{"formula": "ScHf2ZrN4", "sg": "#10", "case": "substitutional S on the N site (SN) (next to 3 Hf, 1 Sc and 2 Zr), 1 of 16 replaced", "xc": "MACE-MPA-0 (machine-learned potential)", "substitution energy [eV]": 2.24}
{"formula": "Y2RuAgC", "sg": "#123", "case": "substitutional Cd on the Ag site (CdAg), 1 of 6 replaced", "xc": "hybrid DFT (HSE06)", "substitution energy [eV]": -0.21}